monoclinic ScBN2 (No. 12) was studied in rVV10, where its cell volume V (16 atoms) equals 152.3 Å³ and its volume per atom equals 9.516 Å³.
Within r2SCAN+rVV10, cubic Tl7AlSb8 (No. 216) is found to have a cell volume V (64 atoms) of 2284 Å³.
tetragonal GeBiSbS4 (No. 119) was studied in GGA-PBEsol, where its cell volume V equals 323.3 Å³, its number of atoms in the cell equals 14 and its volume per atom equals 23.09 Å³.
fcc copper was studied in GFN1-xTB (tight binding), where its cell volume V (4 atoms) equals 55.91 Å³.
Within GGA-PBE, hexagonal YAuSn (No. 186) is found to have a cell volume V (Z = 2) of 143.2 Å³.
Within r2SCAN+U, orthorhombic Cr2Mo3O12 (Pbcn) is found to have a cell volume V (Z = 4) of 1091 Å³ and a volume per atom of 16.05 Å³.
hexagonal osmium monoboride was studied in r²SCAN, where its cell volume V (2 atoms) equals 20.62 Å³ and its volume per atom equals 10.31 Å³.
Within r²SCAN, BaTb2ZnO5 (Pnma) is found to have a cell volume V (Z = 4) of 502.6 Å³.
Within MEAM (force field), B2 MgY (No. 221) is found to have a cell volume V (2 atoms) of 53.22 Å³.
Within r²SCAN, PtAu3Si (Cm) is found to have a cell volume V of 177.5 Å³ and a number of formula units Z of 2.
post-perovskite calcium iridate was studied in r2SCAN+rVV10, where its cell volume V (20 atoms) equals 223.6 Å³.
rocksalt scandium arsenide was studied in DFT-LDA, where its cell volume V (Z = 4) equals 154.5 Å³.
Within rev-vdW-DF2, FeSe (P4/nmm) (remark: doubtful) is found to have a cell volume V of 72.61 Å³ and a number of formula units Z of 2.
Within r²SCAN, KH3F4 (R3) is found to have a cell volume V (hexagonal axes, 24 atoms) of 324.2 Å³.
monoclinic Sr2Pd6AuGe (No. 12) was studied in r²SCAN, where its cell volume V (20 atoms) equals 420.4 Å³.
InB4NP4 (R3m) was studied in SG4, where its cell volume V (hexagonal axes) equals 368.8 Å³ and its number of formula units Z equals 3.
V6NO (R-3) was studied in r²SCAN, where its cell volume V (hexagonal axes) equals 270.8 Å³, its number of atoms in the cell equals 24 and its volume per atom equals 11.28 Å³.
trigonal Ge3Si4C5 (No. 156) was studied in r²SCAN, where its cell volume V equals 151.8 Å³ and its number of atoms in the cell equals 12.
orthorhombic AsNO (No. 24) was studied in r2SCAN-L, where its cell volume V (12 atoms) equals 178.5 Å³.
orthorhombic cobalt diselenide (No. 58) was studied in r2SCAN+rVV10, where its cell volume V (Z = 2) equals 103.0 Å³ and its volume per atom equals 17.17 Å³.
Within r2SCAN+U+rVV10, orthorhombic TiAtCl2 (No. 38) is found to have a cell volume V of 506.7 Å³ and a number of atoms in the cell of 16.
Within GGA-PBEsol, cubic RuPt7 (No. 225) is found to have a cell volume V (Z = 4) of 474.3 Å³.
Within r2SCAN+rVV10, Li2Ca2BiSb (P-6m2) is found to have a cell volume V (6 atoms) of 150.4 Å³.
Within GGA-PBE, Na3Li3Bi2 (P3m1) is found to have a cell volume V of 211.7 Å³ and a number of formula units Z of 1.